First-principles data

According to rVV10, UAg2 (Cmcm) (remark: doubtful: it includes the strain energy of another functional's geometry) has a formation energy of 0.37 eV per atom.